Computed values

Crystal	Symmetry	Method	Volume of the unit cell [Å³]	Number of formula units Z	Volume per atom [Å³]
TiU3Ge5	#193	r2SCAN	365.4	2	20.30